Calculated properties

According to RPBE, CdHgSeTe (space group R3m) has a cell volume (hexagonal axes) of 417.3 Å³ and a number of formula units Z of 3.